Computed values

Compound & Space group & Functional & Result & observed \\
\hline
YAsSe$_4$ & P$\bar{1}$ & r2SCAN+rVV10 & shear modulus 12.4 GPa; Young's modulus 31.0 GPa; transverse contraction ratio 0.25; D$_{calc}$ 4.82 g/cm^3; incompressibility K 18.5 GPa; universal anisotropy index A^U 2.8 & - \\
Ca$_2$Mg$_3$Ag & P6$_3$/mmc & r2SCAN meta-GGA & shear modulus 18.4 GPa; Young's modulus 47.1 GPa; transverse contraction ratio 0.28; D$_{calc}$ 2.78 g/cm^3; incompressibility K 36.1 GPa; universal anisotropy index A^U 0.00 & - \\
BaMgAlGe$_2$ & I$\bar{4}$m2 & r2SCAN meta-GGA & shear modulus 29.0 GPa; Young's modulus 72.2 GPa; transverse contraction ratio 0.24; D$_{calc}$ 4.62 g/cm^3; incompressibility K 44.1 GPa; universal anisotropy index A^U 1.1 & - \\
HfZr$_2$NiAu$_2$Al$_3$ & Amm2 & r2SCAN meta-GGA & shear modulus 71.8 GPa; Young's modulus 186 GPa; transverse contraction ratio 0.29; D$_{calc}$ 9.42 g/cm^3; incompressibility K 149 GPa; universal anisotropy index A^U 0.71 & - \\
SrCa$_2$LaIn$_4$ & R$\bar{3}$m & r2SCAN meta-GGA & shear modulus 20.6 GPa; Young's modulus 52.7 GPa; transverse contraction ratio 0.28; D$_{calc}$ 5.25 g/cm^3; incompressibility K 39.3 GPa; universal anisotropy index A^U 3.0 & - \\
HfTe & P$\bar{6}$m2 & r2SCAN meta-GGA & shear modulus 61 GPa; Young's modulus 153 GPa & - \\
CrSnAsO6 & P42nm & r2SCAN+U & shear modulus 120 GPa; Young's modulus 306 GPa; transverse contraction ratio 0.28; D$_{calc}$ 6.10 g/cm^3; incompressibility K 224 GPa; universal anisotropy index A^U 1.4 & - \\
HfPdSb & Pnma & r2SCAN meta-GGA & shear modulus 25.7 GPa; Young's modulus 72.7 GPa; transverse contraction ratio 0.41; D$_{calc}$ 11.6 g/cm^3; incompressibility K 141 GPa; universal anisotropy index A^U 1.8 & - \\
rocksalt GaTe & Fm$\bar{3}$m & r2SCAN meta-GGA & shear modulus 24 GPa; Young's modulus 62 GPa & - \\
PrGa$_2$Al$_2$ & I4/mmm & r2SCAN meta-GGA & shear modulus 32.2 GPa; Young's modulus 85.2 GPa; transverse contraction ratio 0.32; D$_{calc}$ 5.60 g/cm^3; incompressibility K 80.8 GPa; universal anisotropy index A^U 0.47 & - \\
Mg3O(CO3)2 & I-42m & r2SCAN meta-GGA & shear modulus 39.1 GPa; Young's modulus 101 GPa; transverse contraction ratio 0.28; D$_{calc}$ 2.20 g/cm^3; incompressibility K 77.8 GPa; universal anisotropy index A^U 0.14 & - \\
orthorhombic Zr$_2$WO$_4$(PO$_4$)$_2$ & - & r2SCAN meta-GGA & shear modulus 37 GPa; Young's modulus 93 GPa & Young's modulus 74 GPa (ceramic, about 97% dense, sintered with MgO additive) \\
antiperovskite Mn3InN & Pm-3m & r2SCAN meta-GGA & shear modulus 62.7 GPa; Young's modulus 156 GPa; transverse contraction ratio 0.25; D$_{calc}$ 7.09 g/cm^3; incompressibility K 103 GPa; universal anisotropy index A^U 0.00 & - \\
Cu$_4$Te$_5$S & Pmmn & r2SCAN meta-GGA & shear modulus 14 GPa; Young's modulus 40 GPa & - \\
Y$_3$AlH & Pm$\bar{3}$m & r2SCAN meta-GGA & shear modulus 40 GPa; Young's modulus 97 GPa & - \\
SrCa$_5$S$_6$ & C2/m & r2SCAN meta-GGA & shear modulus 41.3 GPa; Young's modulus 101 GPa; transverse contraction ratio 0.22; D$_{calc}$ 2.79 g/cm^3; incompressibility K 59.5 GPa; universal anisotropy index A^U 0.27 & - \\
Cu2Au5Ga2 & C2/m & r2SCAN meta-GGA & shear modulus 21.0 GPa; Young's modulus 59.5 GPa; transverse contraction ratio 0.42; D$_{calc}$ 14.2 g/cm^3; incompressibility K 122 GPa; universal anisotropy index A^U 5.4 & - \\
Pt3Au2Ga2 & R-3m & r2SCAN meta-GGA & shear modulus 25.1 GPa; Young's modulus 71.7 GPa; transverse contraction ratio 0.43; D$_{calc}$ 16 g/cm^3; incompressibility K 158 GPa; universal anisotropy index A^U 1.3 & - \\
Ir$_3$GeB & P2$_1$/m & r2SCAN meta-GGA & shear modulus 89.9 GPa; Young's modulus 243 GPa; transverse contraction ratio 0.35; D$_{calc}$ 16.8 g/cm^3; incompressibility K 271 GPa; universal anisotropy index A^U 1.9 & - \\
V$_{12}$Cu$_3$Ga$_4$AlN$_4$ & R3 & r2SCAN meta-GGA & shear modulus 140 GPa; Young's modulus 347 GPa & - \\
Sc$_2$Au$_4$ZnSn & R$\bar{3}$m & r2SCAN meta-GGA & shear modulus 19.9 GPa; Young's modulus 56.5 GPa; transverse contraction ratio 0.42; D$_{calc}$ 11.9 g/cm^3; incompressibility K 113 GPa; universal anisotropy index A^U 8.7 & - \\
CaPdF$_6$ & P$\bar{3}$1c & r2SCAN meta-GGA & shear modulus 14.3 GPa; Young's modulus 36.1 GPa; transverse contraction ratio 0.27; D$_{calc}$ 3.84 g/cm^3; incompressibility K 24.4 GPa; universal anisotropy index A^U 3.6 & CaPdF6 (LiSbF6 type, R-3): density 3.8 g/cm³ (direct density measurement) \\
K4BaCu6O12 & Cmmm & r2SCAN+U & shear modulus 21 GPa; Young's modulus 55 GPa & - \\
zincblende InN & - & r2SCAN meta-GGA & shear modulus 55 GPa; Young's modulus 145 GPa & - \\